{"compound": "L12 ZrAl3", "space_group": "Pm-3m", "method": "r2SCAN", "states at the Fermi level per eV per atom of its element (Zr 4d)": 0.81, "states at the Fermi level per eV per atom of its element (Al 3p)": 0.19}